Rh$_2$Pt$_3$Cu$_3$ (Immm) was studied in r2SCAN, where its total spin moment equals 0.00 μB per formula unit.
Within r2SCAN, V$_5$Ru$_6$Zn (Immm) is found to have a magnetic moment of 2.09 μB per formula unit.
Mo$_5$O$_2$S$_8$ (Cmcm) was studied in r2SCAN, where its magnetic moment equals 0.00 μB/formula unit.
B3O4NH2 (P1) was studied in HSE06, where its magnetic moment equals 0.00 μB/formula unit.
LiAuSe (Cmcm) was studied in r2SCAN+rVV10, where its net magnetisation per formula unit equals 0.00 μB.
Within r2SCAN, CuAlSeS (Cc) is found to have a total magnetic moment of 0.00 μB/formula unit.
Rh3Sn2Ge (P-62m) was studied in r2SCAN, where its net magnetic moment equals 0.00 μB per formula unit.
TaWN$_2$ (P$\bar{6}$m2) was studied in r2SCAN, where its net magnetisation per formula unit equals 0.00 μB.
ThZrSb (I4/mmm) was studied in r2SCAN+rVV10, where its total magnetic moment equals 0.00 μB per formula unit.
Within r2SCAN, Ge$_{11}$Si$_5$O$_{32}$ (P$\bar{4}$) is found to have a total magnetic moment of 0.00 μB per formula unit.
Within HSEsol, marcasite-type ruthenium diphosphide is found to have a total magnetic moment of 0.00 μB per formula unit.
KNaSO$_4$ (P$\bar{3}$m1) was studied in r2SCAN, where its magnetic moment per formula unit equals 0.00 μB.
NiHfTe2 (Cmce) was studied in r2SCAN+rVV10, where its total spin moment per formula unit equals 0.00 μB.
V$_{11}$Ge$_8$ (Pnma) was studied in r2SCAN, where its magnetic moment per formula unit equals 0.00 μB.
Within r2SCAN, Na$_{16}$WMo$_7$O$_{32}$ (P$\bar{4}$3m) is found to have a magnetic moment per formula unit of 0.00 μB.
Within r2SCAN+rVV10, GeIrTe (P2$_1$3) is found to have a total spin moment of 0.00 μB per formula unit.
Within r2SCAN, IrCo$_2$AlGa$_2$ (I4mm) (remark: another spin order may be lower) is found to have a total magnetic moment of 0.84 μB/formula unit.
AlV$_3$C$_2$N$_2$ (P$\bar{6}$m2) was studied in PBEsol, where its total spin moment per formula unit equals 0.46 μB.
Within r2SCAN, Tl2WO6 (P2/c) is found to have a net moment of 0.00 μB/formula unit.
Within r2SCAN, MgAl$_2$SbAsSe$_4$ (P3m1) is found to have a magnetic moment of 0.00 μB per formula unit.
Within r2SCAN, Co3CuAl2 (P4mm) (remark: another spin order may be lower) is found to have a total spin moment of 3.86 μB/formula unit.
ZrNb$_3$Sn$_2$C$_2$ (P3m1) was studied in PBEsol, where its magnetic moment per formula unit equals 0.00 μB.
Mn$_2$NF (C2/m) was studied in r2SCAN, where its magnetic moment equals 0.00 μB/formula unit.
Within PBEsol+SOC, CaCoCu2 (R3m, #160) (remark: another spin order may be lower) is found to have a net magnetisation per formula unit of 1.08 μB.